Within DFT-PBEsol, Mn₃N in P6₃22 (remark: not the ground state) is found to have a total spin moment per formula unit of 2.48 μB.